Computed values

## Co3NiRu4 in Im-3m
PBEsol+DMFT results
electronic specific heat coefficient: 142.32 mJ/(mol K²)

## Ag2V3SeS6 in Amm2
r²SCAN results
formation energy relative to the convex hull: 4 meV per atom
atomization energy per atom: 4.16 eV/atom
electronic density of states at the Fermi level N(EF): 0.05 per eV per atom
γ_bare: 1.3 mJ/(mol K²)
mass density: 5.01 g cm⁻³

## Ni4SiB in Pnma
r2SCAN, quasi-harmonic to first order, at constant pressure, with the electrons' part, if any results
constant-pressure heat capacity Cp at 300 K computed with the r2SCAN functional: 133.2 J/(mol K)

## Cu6TiTaS8 in P-4m2
r²SCAN results
formation energy relative to the convex hull: 12 meV per atom
atomization energy per atom: 4.46 eV/atom
electronic density of states at the Fermi level N(EF): 0.64 per eV per atom
γ_bare: 24.2 mJ/(mol K²)
mass density: 4.37 g cm⁻³
spin-orbit-corrected formation energy per atom: -0.731 eV/atom

## SrCa2Zn in P4mm
r²SCAN results
formation energy relative to the convex hull: 31 meV per atom
atomization energy per atom: 1.96 eV/atom
electronic density of states at the Fermi level N(EF): 0.93 per eV per atom
γ_bare: 8.76 mJ/(mol K²)
mass density: 2.69 g cm⁻³

## Cu2InGaS4 in I-4
a learned potential, harmonic, on a structure that the potential relaxed and DFT didn't results
edge ratio ν_high/ν_low of the lowest-lying vibrational band gap predicted by an ML potential (1 for a gapless spectrum): 1.05
MLIP zero-point energy E_ZPE: 38.9 meV per atom
vibrational entropy at 298 K from a machine-learning potential: 248.8 J/(mol K)

## Hf2Ni3P3 in Pnma
r²SCAN results
formation energy relative to the convex hull: 0.0 meV per atom
atomization energy per atom: 5.67 eV/atom
electronic density of states at the Fermi level N(EF): 0.43 per eV per atom
γ_bare: 8.16 mJ/(mol K²)
mass density: 9.53 g cm⁻³
spin-orbit-corrected formation energy per atom: -1.061 eV/atom

## SrZr3O4F6 in Fm-3m
r²SCAN results
lattice vibrational entropy at 50 K: 15 J/(mol K)
lattice vibrational entropy at 100 K: 63 J/(mol K)
lattice vibrational entropy at 200 K: 181 J/(mol K)
lattice vibrational entropy at 298 K: 281 J/(mol K)
lattice vibrational entropy at 600 K: 497 J/(mol K)
lattice vibrational entropy at 1000 K: 669 J/(mol K)

## CoGaGe2 in P-3m1
r2SCAN, harmonic, at constant volume results
Cv (r2SCAN, harmonic, T = 298 K): 93.2 J/(mol K)

## chromium diboride (CrB2) in R-3m
PBEsol+DMFT results
electronic specific heat coefficient: 3.531 mJ/(mol K²)
measured: CrB2 (P6/mmm): Sommerfeld coefficient 13.59 mJ/(mol K²)

## GdMg2Ag in Fm-3m
r²SCAN results
formation energy relative to the convex hull: 134 meV per atom
atomization energy per atom: 2.64 eV/atom
electronic density of states at the Fermi level N(EF): 0.39 per eV per atom
γ_bare: 3.68 mJ/(mol K²)
mass density: 5.92 g cm⁻³

## SrCu3 in R-3m
r²SCAN results
formation energy relative to the convex hull: 0.0 meV per atom
atomization energy per atom: 3.43 eV/atom
electronic density of states at the Fermi level N(EF): 0.35 per eV per atom
γ_bare: 3.28 mJ/(mol K²)
mass density: 5.85 g cm⁻³

## wurtzite beryllium selenide (BeSe)
r²SCAN results
lattice vibrational entropy at 50 K: 2.8 J/(mol K)
lattice vibrational entropy at 100 K: 11.4 J/(mol K)
lattice vibrational entropy at 200 K: 28.6 J/(mol K)
lattice vibrational entropy at 298 K: 42.8 J/(mol K)
lattice vibrational entropy at 600 K: 73.4 J/(mol K)
lattice vibrational entropy at 1000 K: 98.0 J/(mol K)

## Ti2AlSiGe in Imm2
PBEsol+DMFT results
electronic specific heat coefficient: 7.145 mJ/(mol K²)

## CoBe in Pm-3m
PBEsol+DMFT at 600 K with a fixed double counting results
magnetic-ion contribution to the states at the poorer edge of the DMFT gap (0 if there is no gap or a wide band sets it): 0.00 %
electronic heat capacity coefficient by DMFT: 9.02 mJ/(mol K²)

## ScTi2PtN in I4/mcm
r²SCAN results
formation energy relative to the convex hull: 0.0 meV per atom
atomization energy per atom: 6.21 eV/atom
electronic density of states at the Fermi level N(EF): 0.29 per eV per atom
γ_bare: 3.45 mJ/(mol K²)
mass density: 8.05 g cm⁻³
spin-orbit-corrected formation energy per atom: -1.441 eV/atom